When Pt3Sn2Bi (space group Cmcm) is calculated with r²SCAN, the unit cell volume (24 atoms) is 508.1 Å³.
When GaAl2Sb3 (space group Imm2) is calculated with PBEsol, the unit cell volume is 349.0 Å³ and the number of atoms in the cell is 12.